Computed values

Mg2RhAu4 in I4/mmm by HSE06 → unit cell volume (14 atoms) 253.6 Å³
CoPtNi2 in P4/mmm by PBEsol → volume of the conventional unit cell 46.84 Å³, number of formula units Z 1
Rh3IrAl4 in P4/mmm by MACE-MPA-0 (machine-learned potential) → unit-cell volume (Z = 1) 108.3 Å³
Cs4MgCdPb2 in C2/m by PBEsol → cell volume V 733.4 Å³, number of formula units Z 2, volume per atom 45.84 Å³
VZrInAl in P4mm by HSE06 → volume of the conventional unit cell 71.44 Å³, number of atoms in the cell 4
orthorhombic lithium thiogallate by PBEsol → cell volume V 322.7 Å³, number of atoms in the cell 16, volume per atom 20.17 Å³
Gd2Cr2O7 in I41/a by r2SCAN+U → volume of the conventional unit cell 505.1 Å³, number of atoms in the cell 44
MgSnCl6 in R-3 by PBEsol+D3 → unit-cell volume (hexagonal axes, Z = 3) 545.7 Å³
inverse Heusler Mn2CoSi in F-43m by PBE (remark: doubtful) → unit cell volume 177.3 Å³, number of formula units Z 4
aluminum titanate in C2/c by r²SCAN → volume of the conventional unit cell 300.2 Å³, number of formula units Z 4
Cs2OTe2 in Cc by r2SCAN+rVV10 → unit-cell volume 763.6 Å³, number of formula units Z 4
Y2SnTe4 in R-3m by r2SCAN+rVV10 → conventional cell volume (hexagonal axes) 714.8 Å³, number of formula units Z 3
Tl4InTe3 in P1 by PBEsol → cell volume 485.3 Å³, number of atoms in the cell 16
Co2IrPd2Si5 in P4mm by PBEsol → unit cell volume 123.2 Å³, number of formula units Z 1
W3Mo in P-1 by PBEsol → volume of the unit cell 124.8 Å³, number of formula units Z 2, volume per atom 15.60 Å³
MoNi2 in P6/mmm by BEEF-vdW → conventional cell volume (Z = 1) 37.35 Å³
Y2InN3 in Immm by SevenNet-l3i5 (machine-learned potential) → unit cell volume 171.4 Å³, number of formula units Z 2
La3FeBi in R3m by LDA → volume of the conventional unit cell (hexagonal axes) 407.6 Å³, number of formula units Z 3, volume per atom 27.17 Å³
NbMo3 in Cmmm by PBEsol → cell volume 126.5 Å³, number of formula units Z 2
TiAsTe in Immm by r²SCAN → unit cell volume (Z = 4) 243.5 Å³
Ba3ZrTi2O9 in Cmm2 by PBEsol → cell volume V (Z = 2) 405.2 Å³
SnSiO4 in P-421m by r²SCAN → unit cell volume 117.8 Å³, number of atoms in the cell 12
Ca2VO4 in I4/mmm by r²SCAN → unit-cell volume 165.6 Å³, number of formula units Z 2, volume per atom 11.83 Å³
Cd3BiSbAs2 in P-6m2 by r²SCAN → unit cell volume 238.4 Å³, number of formula units Z 1, volume per atom 34.06 Å³
MgZnCd4S2Se4 in Cm by PBEsol → cell volume V (24 atoms) 615.2 Å³
CoFeSe3 in P21/m by r2SCAN+rVV10 → unit-cell volume 1159 Å³, number of formula units Z 12
zirconium disulfide in P42/nmc by r²SCAN → unit-cell volume 124.8 Å³, number of formula units Z 2
Fr2YAcS4 in P-3m1 by r²SCAN → unit-cell volume (8 atoms) 263.9 Å³
ScTaO4 in Cmmm by r²SCAN → unit cell volume 143.4 Å³, number of formula units Z 2, volume per atom 11.95 Å³
Cd5Ir6Al in Immm by PBEsol → unit cell volume (24 atoms) 378.4 Å³
Lu4Te3S4 in C2/m by PBEsol → cell volume V 554.2 Å³, number of formula units Z 2, volume per atom 25.19 Å³
Cu3ZnBeO5 in Pmna by r2SCAN+U → unit cell volume (Z = 4) 406.0 Å³